Compound  Space group  Theory  Distance between the nearest iridium and gallium atoms [Å]  Distance between the nearest yttrium and gallium atoms [Å]
Y$_{2}$IrGa$_{3}$  P6$_{3}$/mmc  DFT-r2SCAN  2.66  3.03